DFT results

Calculations on the (20-5) surface of Ta17C9N10 in C2/m with r²SCAN yield a work function of 3.44 eV.

Calculations on BaPd2Zn2 in Fddd with r2SCAN+rVV10 yield a V/N of 21.6 Å³/atom.

Calculations on VOBr (vanadium(III) oxide bromide) in Pmmn with r2SCAN+U+rVV10 yield a magnitude of the O quadrupole coupling constant of 1.15 MHz, a max. NQR freq. (O) of 0.345 MHz, a principal EFG component V$_{zz}$ at the Br site of -13.1 ×10²¹ V/m², an EFG asymmetry parameter η at the Br site of 0.18, a magnitude of the Br quadrupole coupling constant of 97.4 MHz and a max. NQR freq. (Br) of 49.0 MHz.

With r²SCAN, we obtain for In$_3$Se$_4$ in R$\bar{3}$m a resistivity temperature coefficient α at room temperature of 0.34 % per K, an electrical resistivity at 77 K of 23 μΩ-cm, a 8 nm wire resistivity at room temperature along the best of three axes of 94 μΩ-cm, a current-weighted average electron MFP ⟨ℓ⟩ at room temperature of 5.1 nm, a Drude relaxation time at room temperature of 4.5 fs and an electronic contribution to the thermal conductivity at room temperature (Wiedemann–Franz law) of 7.4 W/(m K).

Calculations on GaN$_6$Sc$_5$ in C2/m ((001) in-plane biaxial strain of +3%, no out-of-plane cell relaxation) with PET-MAD-S 1.6 (machine-learned potential) yield an E(ε) − E(0) of 29.40 meV atom⁻¹ and an average in-plane normal stress (+ tensile, − compressive) of 13.41 GPa.

Calculations on Sc3PtAl3Ge2 in P-62m with r²SCAN yield an ω$_p$ of 3.09 eV, a root mean square (RMS) electron velocity on the Fermi surface of 3.75 ×10⁵ m/s, an electrical resistivity times electron MFP of 20.8 ×10⁻¹⁶ Ω m², a ħω_p,min of 2.69 eV, a ħω_p (max) of 3.27 eV and a resistivity scaling figure of merit ρλ for the best axis of 19.1 ×10⁻¹⁶ Ω m².

Calculations on BaC2 in P42/mnm with HSE06 yield a calculated minimum direct band gap of 3.44 eV.

With r²SCAN, we obtain for Mn$_4$Si$_2$Tm in P4$_2$/mnm a rigidity modulus of 65 GPa and an E of 153 GPa.

With HSE06, we obtain for O$_6$PdSrTe in P312 a calculated band gap of 3.46 eV.

Calculations on Ba$_3$S$_6$Ta in C2/m with MACE-MPA-0 (machine-learned potential) (remark: without LO-TO splitting) yield a highest-frequency Γ mode without LO–TO splitting of 368 1/cm.

Calculations on Co$_9$S$_8$ (nonacobalt octasulfide) in Fm$\bar{3}$m with r²SCAN yield an elastic constant C$_{11}$ of 221 GPa, an elastic constant C$_{12}$ of 63.4 GPa and an elastic constant C$_{44}$ of 68.1 GPa.

With PET-OMat-S (machine-learned potential), we obtain for Föppl-structure dilithium peroxide (ε$_{biax}$ = -0.8% in the (0001) plane) a mean phonon thermal conductivity κ$_{ph}$ at a temperature of 300 K of 5.818 W/(m K), a lattice contribution to the thermal conductivity normal to the c axis at room temperature of 6.059 W/(m K), a lattice thermal conductivity κ$_L$ along c at room temperature of 5.336 W/(m K) and a Tr(κ$_L$)/3 at room temperature with zero isotopic mass variance of 5.874 W/(m K).